Pt(100) [Fm-3m] on a NiGe(001) [Pnma] substrate by r²SCAN+rVV10 → work per unit area to separate the interface into two free surfaces 4.04 J/m², shortest interatomic distance across the interface 2.36 angstrom, contact potential difference 1.26 eV
PoSe3 in Im-3m by DFT-HSE06 → formation energy 0.29 eV atom⁻¹
Y2PtP in Amm2 by vdW-DF2 → formation energy -1.41 eV atom⁻¹
Ti2Ni2InBi in I-42d by DFT-r2SCAN → elastic modulus c11 222 GPa, elastic modulus c12 77.8 GPa, elastic modulus c13 76.9 GPa, elastic modulus c33 215 GPa, elastic modulus c44 59.4 GPa, elastic modulus c66 59.7 GPa
AgIn5Se4S4 in P-42m by r²SCAN+rVV10 and r²SCAN → Raman shift of the strongest line 204 cm⁻¹, area fraction of the most intense Raman line in per cent 56, scattering efficiency of the strongest Raman line 6600 ×10⁻⁹ per cm per sr, total Raman scattering efficiency 12000 ×10⁻⁹ per cm per sr, average electronic contribution to the dielectric constant 6.58
SnAs2O7 in P6_3/m by DFT-HSE06 → computed electronic band gap 4.61 eV
ReB3 (rhenium triboride) in P-6m2 by r²SCAN, with independent particles → extinction coefficient k of the film at 193 nm 1.67, optical constant n of the film at a wavelength of 193 nm 2.26, thickness for OD 3 at 193 nm 62 nm
Tl2InBr3 in R-3c by r²SCAN+rVV10 → energy above the hull (EAH) 56 meV per atom, cohesive energy per atom 2.79 eV atom⁻¹, density 5.98 g/cm3, E_form (SOC) -0.768 eV atom⁻¹
Mo2C(010) [Pbcn] on top of GaN(10-10) [P6_3mc] by r²SCAN+rVV10 with HSE06 band edges (remark: this method failed a lab check: a barrier's change between two metals on one substrate) → Schottky barrier Φn 0.70 eV, Schottky barrier Φp 2.50 eV
Mg2YSiGe in Cmmm, SL with (m, n) = (1, 1) by DFT-r2SCAN → density 3.865 g/cm3, mean distance to the closest neighbouring atom 2.681 angstrom, a 5.922 angstrom, b-axis length 11.67 angstrom, c-axis length 5.926 angstrom, Ge–neighbour distance averaged over the 5 closest atoms 2.652 angstrom
InSe(0001) [R3m] on an AlInAs2(100) [P-4m2] [zincblende (110)] substrate by r²SCAN+rVV10 → work per unit area to separate the interface into two free surfaces 0.20 J/m², shortest interatomic distance across the interface 3.43 angstrom, interfacial dipole energy -0.02 eV
Bi2O3(010) [P2_1/c]/InGaO3(0001) [P6_3/mmc] junction by r²SCAN+rVV10 with HSE06 band edges → valence band offset Ev(Bi2O3) − Ev(InGaO3) 1.97 eV
Ca2V3O8 in C2/m by DFT-HSE06 → computed lowest direct bandgap 2.72 eV, density 3.85 g/cm3, signed distance to the hull of all other phases (positive above) 31 meV per atom
HfZn2Ga2 in Cmcm by DFT-r2SCAN → unscreened Drude ħω_p 5.27 eV, lowest of the three principal unscreened plasma energies 3.43 eV, energy of the lowest plasmon mode 14.40 eV, solar absorptivity of the opaque material 39 %, T_vis of a 10 nm film 19 %, spectral width of the indefinite-permittivity range 0.00 eV
amorphous Ge0.16Se0.57S0.27 by r²SCAN+rVV10 (remark: a learned potential made the glass) → density 3.629 g/cm3, tensile modulus 12.195 GPa, average coordination number Z 2.320, avg. bond length 2.304 angstrom, energy of formation from the elements -0.068 eV atom⁻¹
Ni2GaAl4 in R-3m by DFT-r2SCAN → DOS at the Fermi level 0.41 per eV per atom
Mg4SnSe6 in Cc, Al on Sn's site, in the growth that favours it most by r²SCAN+rVV10 with HSE06 band edges → defect formation energy at the valence band maximum (q = +1) -0.33 eV, defect formation energy at the valence band maximum (q = 0) 0.23 eV, defect formation energy at the valence band maximum (q = -1) 1.23 eV
TaSe4 in P4/mcc by DFT-r2SCAN → formation energy -0.55 eV atom⁻¹
W2NiP3 in C2/m by DFT-r2SCAN → bulk modulus B0 216 GPa
Mn2Al9 in C2/m, double counting: fixed, bands: r2scan, kelvin: 300 by r²SCAN+DMFT at 300 K with a fixed double counting, paramagnetic → energy gap from paramagnetic DMFT 0.0 eV, DMFT mass enhancement 1/Z 1.32, DMFT Sommerfeld coefficient per mole of formula units 14.5 mJ/(mol K²), largest screened local moment along one axis from paramagnetic DMFT 0.17 Bohr magnetons, maximum instantaneous local moment along a single axis (DMFT) 1.91 Bohr magnetons
CoNiCu2 in P-6m2 by DFT-r2SCAN → computed electronic band gap 0.00 eV
TiRhPd2 in P4/mmm by DFT-r2SCAN → zz component of the Ti electric-field-gradient tensor in its principal axis system 0.65 ×10²¹ V/m², ηQ(Ti) 0.00, magnitude of e²qQ/h at the Ti site 3.91 MHz, highest Ti NQR frequency 0.837 MHz, zz component of the Rh electric-field-gradient tensor in its principal axis system -4.77 ×10²¹ V/m², ηQ(Rh) 0.00
MgHg2Te3 in Cmc21 by r²SCAN + spin-orbit coupling → valence-band spin splitting 0.00 meV, CB spin splitting 0.00 meV, linear spin-splitting coefficient of the conduction band 0.28 eV Å
Pb6SSe3Te2 in C2/m, neutral Pb interstitial, 36-atom cell, from the pure elements by vdW-DF3-opt2 (remark: doubtful: it includes the strain energy of another functional's geometry) → defect formation energy 2.28 eV
ilmenite lithium metaniobate, neutral Nb vacancy defect (Vac_Nb), Nb-rich by DFT-r2SCAN → defect formation energy 12.96 eV
Mg2ZnCd2O5 in Imm2 by DFT-HSE06 → effective mass of electrons 0.28 m_0
CeCr2B6 in Immm by DFT-r2SCAN → optical reflectivity R at 450 nm 45 %, optical reflectivity R at 550 nm 52 %, optical reflectivity R at 633 nm 52 %, optical reflectivity R at 650 nm 53 %
Sc4AsO2 in Cccm by DFT-r2SCAN → Sc 3d orbital occupancy per atom 1.7, EF-referenced center of mass of the occupied Sc 3d partial DOS -2.70 eV, As 4s orbital occupancy per atom 1.6, EF-referenced center of mass of the occupied As 4s partial DOS -11.59 eV, As 4p orbital occupancy per atom 4.1, EF-referenced center of mass of the occupied As 4p partial DOS -3.52 eV
MnPtGe in Pnma by DFT-r2SCAN → highest spin moment in any atom-centred sphere 4.15 Bohr magnetons, total energy of the lowest non-AM ordering minus that of the lowest AM ordering -75 meV per magnetic atom
orthorhombic SiP in Cmc21, at 600 K by r²SCAN+rVV10 → upper cut-off frequency enclosing 50% of the integrated spectral thermal conductivity κ(ω) for 100 nm grains 107 cm⁻¹, upper cut-off frequency enclosing 90% of the integrated spectral thermal conductivity κ(ω) for 100 nm grains 206 cm⁻¹
Sn2GeTe2Se2 in C2/m by DFT-PBEsol → computed electronic band gap 0.00 eV
Ca3Cu2O4Cl2 in I4/mmm, temp. 300 K by DFT-r2SCAN → median vg (heat carriers, highest-κ direction) 2.5 km/s, τ_median of heat carriers along the axis of largest κ 2.0 ps